Computed values

* Rb2KTl3Cl6 (space group C2/m): r2SCAN+rVV10 volume of the unit cell (24 atoms) 788.6 Å³
* Ba4AgAu3As2P2 (space group Imm2): DFT (PBEsol) (remark: doubtful: it relaxed to a cell whose proportions differ from the given one's by over 8%) volume of the conventional unit cell 617.8 Å³, number of atoms in the cell 24
* Co₂FeTb₂ (space group Immm): r2SCAN meta-GGA cell volume V (10 atoms) 179.7 Å³
* O₈PuSe₂Sr (space group P1̄): r2SCAN meta-GGA unit cell volume (24 atoms) 397.7 Å³, volume per atom 16.57 Å³
* B₄Ta₃V (space group Cm): DFT (PBEsol) unit-cell volume (Z = 2) 170.0 Å³, volume per atom 10.63 Å³
* GaHSiSr (space group P3m1): r2SCANh unit cell volume (Z = 1) 74.76 Å³
* InPd₂Ti (space group P4/mmm): TPSS unit cell volume (4 atoms) 66.74 Å³, volume per atom 16.69 Å³
* GeSeSn₂Te₂ (space group P3m1): DFT (PBEsol) volume of the conventional unit cell 166.2 Å³, number of atoms in the cell 6
* AcO₆PuSc (space group P3̄1c): r2SCAN meta-GGA conventional cell volume (18 atoms) 281.7 Å³
* Mn3Co4 (space group I4/mmm): MEAM (force field) unit cell volume 158.5 Å³, number of atoms in the cell 14
* ordered In₀.₂₅Ga₀.₅Al₀.₂₅Sb (space group Amm2): HSE06 hybrid DFT unit cell volume (16 atoms) 488.1 Å³
* CrIr₃ (space group Pm3̄m): r2SCAN meta-GGA cell volume V (4 atoms) 55.12 Å³
* Ag₁₂MgZn₆ (space group R3̄): r2SCAN meta-GGA unit cell volume (hexagonal axes) 927.4 Å³, number of atoms in the cell 57
* Al₆C₆MgO₄Si₃ (space group C2): r2SCAN meta-GGA cell volume 439.2 Å³, number of atoms in the cell 40
* SSeSn₂Te₂ (space group Pm): HSE06+D3(BJ) cell volume V 158.9 Å³, number of formula units Z 1
* InGa3PNAs2 (space group Pmm2): PET-OMAD-S (machine-learned potential) volume of the conventional unit cell 159.0 Å³, number of formula units Z 1
* Cl₂I₂Tl₂Zn (space group P2₁): AM05 unit cell volume (Z = 2) 468.1 Å³
* Al₃Ru₅ (space group P6̄m2): r2SCAN meta-GGA unit cell volume 112.2 Å³, number of atoms in the cell 8
* Ga4B2As3Sb3 (space group P3m1): r2SCAN meta-GGA volume of the unit cell 272.3 Å³, number of formula units Z 1
* ordered Hf₀.₂₅Ti₀.₇₅Se₂ (space group P1): SevenNet-l3i5+D3(BJ) (machine-learned potential) cell volume V (12 atoms) 245.1 Å³, volume per atom 20.43 Å³
* zinc-blende AlAs (space group F-43m): r2SCAN meta-GGA unit cell volume 183.6 Å³, number of formula units Z 4
* TaMoO4 (space group Cmmm): DFT (PBEsol) unit cell volume (12 atoms) 135.7 Å³, volume per atom 11.31 Å³
* C₂SiZr (space group P6₃mc): SCAN unit-cell volume (8 atoms) 106.2 Å³
* HoVO₄ (holmium vanadate) (space group I4₁/a): r2SCAN meta-GGA unit cell volume (Z = 4) 278.2 Å³